{"formula": "Ga2AlInAs3Sb", "sg": "Cm", "xc": "r²SCAN", "shortest Al–neighbor distance in the first coordination shell [Å]": 2.457, "first-shell Al bond distance (max.) [Å]": 2.630}